* Na3WF7 (Cm): r2SCAN+U average tungsten spin moment with its induced spin polarisation included 2 Bohr magnetons
* Cr₂MnSSe₃ (Cm, No. 8): DFT-r2SCAN average manganese spin moment with its induced spin polarisation included 5 Bohr magnetons
* La₂MnSe₅Sn (Cmc2₁, No. 36): DFT-r2SCAN average manganese spin moment with its induced spin polarisation included 4.9 Bohr magnetons
* CuMnP2O7 (C2): r2SCAN+U average copper spin moment with its induced spin polarisation included 0.90 Bohr magnetons, average manganese spin moment with its induced spin polarisation included 4.9 Bohr magnetons
* HfMoO4 (I41/amd): r2SCAN+U average molybdenum spin moment with its induced spin polarisation included 2 Bohr magnetons
* MgCrSiO5 (C2/c): r2SCAN+U average chromium spin moment with its induced spin polarisation included 2 Bohr magnetons
* AlFeGa (I4mm, No. 107): DFT-r2SCAN (remark: With all its spins parallel, the crystal lies 140 meV per spin above this order in r2SCAN, which is far less than in the model. So its spins don't follow the model, and none of these values can be relied on) average iron spin moment with its induced spin polarisation included 0.83 Bohr magnetons
* perovskite CrHoO₃: r2SCAN+U average chromium spin moment with its induced spin polarisation included 3 Bohr magnetons
* MnO₆V₂Zr (P1, No. 1): DFT-r2SCAN average manganese spin moment with its induced spin polarisation included 4.88 Bohr magnetons
* CrF5 (Pnma): r2SCAN+U+rVV10 average chromium spin moment with its induced spin polarisation included 1 Bohr magnetons
* Na₃Cu(NO₃)(P₂O₇)·3H₂O (P2₁/m, No. 11): r2SCAN+U average copper spin moment with its induced spin polarisation included 1 Bohr magnetons
* Sr3Ru2O7 (I4/mmm): DFT-r2SCAN average ruthenium spin moment with its induced spin polarisation included 2.03 Bohr magnetons
* CrF₈H₂K₂ (P2₁/c, No. 14): r2SCAN+U average chromium spin moment with its induced spin polarisation included 2 Bohr magnetons
* Gd₂O₆S (C2/c, No. 15): DFT-r2SCAN average gadolinium spin moment with its induced spin polarisation included 7 Bohr magnetons
* BaLaMn₂O₅ (P4/mmm, No. 123): DFT-r2SCAN average manganese spin moment with its induced spin polarisation included 4.34 Bohr magnetons
* CoMo2S4 (C2/c): DFT-r2SCAN average cobalt spin moment with its induced spin polarisation included 2.68 Bohr magnetons
* CaInIrO₆ (P3̄1c, No. 163): DFT-r2SCAN average iridium spin moment with its induced spin polarisation included 1.97 Bohr magnetons
* ZnMnAl4Se8 (P-4): r2SCAN+rVV10 average manganese spin moment with its induced spin polarisation included 5 Bohr magnetons
* Li₂MoO₆U (P1, No. 1): r2SCAN+U average molybdenum spin moment with its induced spin polarisation included 2 Bohr magnetons
* GaIrRhV (I4̄m2, No. 119): DFT-r2SCAN average vanadium spin moment with its induced spin polarisation included 0.91 Bohr magnetons
* InMgO₄V (C2/m, No. 12): r2SCAN+U average vanadium spin moment with its induced spin polarisation included 2 Bohr magnetons
* F₄InTi (C2/c, No. 15): r2SCAN+U average titanium spin moment with its induced spin polarisation included 1 Bohr magnetons
* MgScTi (P4/nmm, No. 129): DFT-r2SCAN (remark: The state that began with all its spins parallel has moments of quite other sizes, and lies 52 meV per spin above this order in r2SCAN, which is far less than in the model. So its spins don't follow the model, and none of these values can be relied on) average titanium spin moment with its induced spin polarisation included 1.42 Bohr magnetons
* YCrCl6 (C2): r2SCAN+U+rVV10 average chromium spin moment with its induced spin polarisation included 3 Bohr magnetons